DFT results

| Compound | Space group | Functional | Colour CIELAB (L*) | Colour CIELAB (a*) | Colour CIELAB (b*) | Colour CIELAB (C*) |
|---|---|---|---|---|---|---|
| La2RhAg | R-3m | r2SCAN | 76 | 3 | 3 | 5 |
| Fe7Ge | I4/mmm | r2SCAN | 81 | 0.00 | 3 | 3 |
| PdPtAuZn | P4mm | r2SCAN | 82 | 1 | 6 | 6 |
| BaRuAl3 | Pm-3m | r2SCAN | 71 | -2 | -4 | 5 |
| CrGa2 | P4/mmm | r2SCAN | 75 | 0.00 | -6 | 6 |
| CaPd5P2 | Immm | r2SCAN | 75 | -1 | 5 | 5 |
| Hf3Pt4Zn2 | C2/m | r2SCAN | 75 | 3 | 6 | 7 |
| Y2Rh5CuB2 | P4/mbm | r2SCAN | 78 | 2 | 6 | 6 |
| YPd2CuAl4 | R-3m | r2SCAN | 76 | 0.00 | 6 | 6 |
| BaRh6Sb4 | P-6m2 | r2SCAN | 78 | -4 | 8 | 9 |
| BaAuGe | P-6m2 | r2SCAN | 80 | -11 | 17 | 20 |
| Sc2Ni9Al | P4/mmm | r2SCAN | 83 | 0.00 | 4 | 4 |